formula; symmetry; case; method; remark; result; measured
GeH2I2; C2/m; -; rVV10; doubtful: it relaxed to a cell whose proportions differ from the given one's by over 8%; directional harmonic mean hole mass ⟨1/mh*⟩⁻¹ 1.171 m_e; -
Pb2CaTe3; Immm; +1% uniaxial strain along [010]; BLYP; -; directional harmonic mean hole mass ⟨1/mh*⟩⁻¹ 0.179 m_e; -
Mg2SiGeAs4; I-4; -; PBEsol; -; "directional harmonic mean hole mass ⟨1/mh*⟩⁻¹ 0.198 m_e; shear modulus (VRH average) 25.88 GPa; VRH Young's modulus 67.78 GPa; elastic stiffness coefficient c11 92.15 GPa; elastic stiffness coefficient c12 44.38 GPa"; -
CuYOTe; P4/nmm; -; PBEsol; doubtful; directional harmonic mean hole mass ⟨1/mh*⟩⁻¹ 0.397 m_e; -
SnNa2Br4; Cmmm; -; HSE06; doubtful; directional harmonic mean hole mass ⟨1/mh*⟩⁻¹ 1.321 m_e; -
Sc2Si4O11; P-1; +1.6% uniaxial strain along [100], other dimensions held; rev-vdW-DF2; doubtful; directional harmonic mean hole mass ⟨1/mh*⟩⁻¹ 5.960 m_e; -
SnSr2; Fm-3m; -; PBEsol+SOC; -; directional harmonic mean hole mass ⟨1/mh*⟩⁻¹ 0.430 m_e; -
PbSrH2O2ClBr; P3m1; -; GLLB-SC; -; directional harmonic mean hole mass ⟨1/mh*⟩⁻¹ 2.116 m_e; -
NaCsSe; P-6m2; -; PBEsol; -; "directional harmonic mean hole mass ⟨1/mh*⟩⁻¹ 0.646 m_e; shear modulus (VRH average) 9.11 GPa; VRH Young's modulus 23.38 GPa; elastic stiffness coefficient c11 39.16 GPa; elastic stiffness coefficient c12 20.04 GPa"; -
Y4GaN5; Imm2; -; mBEEF; -; directional harmonic mean hole mass ⟨1/mh*⟩⁻¹ 2.454 m_e; -
PdLiRbF6; P312; -; HSE06; doubtful; directional harmonic mean hole mass ⟨1/mh*⟩⁻¹ 6.495 m_e; -
beta-MoMgO4; -; +4.5% uniaxial strain along [100]; PBEsol; doubtful; directional harmonic mean hole mass ⟨1/mh*⟩⁻¹ 5.917 m_e; -
Ga2AlB2P5; R3m; -2% uniaxial strain along [0001]; r2SCAN; -; "directional harmonic mean hole mass ⟨1/mh*⟩⁻¹ 0.311 m_e; strain-induced change in total energy 5.289 meV atom⁻¹; σ (uniaxial, tension positive) -4.998 GPa"; -
Ca4P2BrI; R-3m; -; MGGAC; -; directional harmonic mean hole mass ⟨1/mh*⟩⁻¹ 0.858 m_e; -
Hf2Al2BaO8; P-3; on the lattice of BaAl2Ti2O8; PBEsol; -; "directional harmonic mean hole mass ⟨1/mh*⟩⁻¹ 3.920 m_e; shear modulus (VRH average) 16.31 GPa; VRH Young's modulus 46.59 GPa; elastic stiffness coefficient c11 138.5 GPa; elastic stiffness coefficient c12 98.37 GPa"; -
Zn3Sb2O6; P21/c; -; HSE06; doubtful; directional harmonic mean hole mass ⟨1/mh*⟩⁻¹ 2.361 m_e; -
WMoBaK2O8; R3m; -; HISS; doubtful; directional harmonic mean hole mass ⟨1/mh*⟩⁻¹ 4.257 m_e; -
Tl2NaRbBrCl3; Pm; -; EV93; doubtful; directional harmonic mean hole mass ⟨1/mh*⟩⁻¹ 1.468 m_e; -
Cd2MgBeTe4; P-42m; -; TASK; -; directional harmonic mean hole mass ⟨1/mh*⟩⁻¹ 0.396 m_e; -
GeSi7; Cm; -1.6% biaxial strain in the (010) plane; r2SCAN; -; "directional harmonic mean hole mass ⟨1/mh*⟩⁻¹ 0.228 m_e; strain-induced change in total energy 7.308 meV atom⁻¹; average in-plane stress (tensile positive) -3.606 GPa"; -
C34H20F4O2; P-1; at 4.5 GPa; HISS; doubtful; directional harmonic mean hole mass ⟨1/mh*⟩⁻¹ 1.256 m_e; -
CClN; Pmmn; at 1.5 GPa; TASK; doubtful; directional harmonic mean hole mass ⟨1/mh*⟩⁻¹ 3.746 m_e; -
r-BN; -; +3% shear strain between [1-100] and [11-20]; vdW-DF-C09; doubtful; directional harmonic mean hole mass ⟨1/mh*⟩⁻¹ 0.909 m_e; -
LuScTa2O8; P2; +1.5% biaxial strain in the (100) plane, other dimensions held; LAK; -; directional harmonic mean hole mass ⟨1/mh*⟩⁻¹ 2.302 m_e; -
NiO2; P63mc; 2D slab, 3 layers; r2SCAN+D3(BJ); doubtful: two programs disagree under rVV10; directional harmonic mean hole mass ⟨1/mh*⟩⁻¹ 2.863 m_e; -
TiBr2I2; Cmmm; +1.8% shear strain between [001] and [100]; SCAN; -; directional harmonic mean hole mass ⟨1/mh*⟩⁻¹ 1.562 m_e; -
CsFrAt2; P4/mmm; -; HLE17; doubtful; directional harmonic mean hole mass ⟨1/mh*⟩⁻¹ 1.225 m_e; -
Al4GaN5; I4/m; -; TPSS; doubtful; directional harmonic mean hole mass ⟨1/mh*⟩⁻¹ 0.579 m_e; -
Rb4SSe; P4/mmm; -; HSE03+SOC; doubtful; directional harmonic mean hole mass ⟨1/mh*⟩⁻¹ 2.782 m_e; -
Ca2RbCsP2; P4mm; -; MS0; -; directional harmonic mean hole mass ⟨1/mh*⟩⁻¹ 1.020 m_e; -
Al5B2P2As5; R3m; -; r2SCAN; -; directional harmonic mean hole mass ⟨1/mh*⟩⁻¹ 0.318 m_e; -
As2S5; Fdd2; -; r2SCAN; -; "directional harmonic mean hole mass ⟨1/mh*⟩⁻¹ 1.332 m_e; shear modulus (VRH average) 5.03 GPa; VRH Young's modulus 12.13 GPa; Hill-averaged Poisson ratio 0.206; polycrystalline longitudinal sound velocity 2.364 km/s"; As2S5 (amorphous): longitudinal speed of sound 2.22 km/s